Compound, Symmetry, Method, Remark, Result
RbHg4As3, No. 123, PET-OMat-S (machine-learned potential), doubtful: it relaxed to a cell whose proportions differ from the given one's by over 8%, unit cell volume (Z = 1) 222.2 Å³
GST225, No. 166, r²SCAN+rVV10, -, unit cell volume (hexagonal axes) 814.3 Å³; number of formula units Z 3
ZnSnO2, P4mm, optB88-vdW, -, unit cell volume (4 atoms) 68.69 Å³
gallium monoarsenide, No. 194, PET-OMat-S (machine-learned potential), -, unit cell volume 78.74 Å³; number of atoms in the cell 4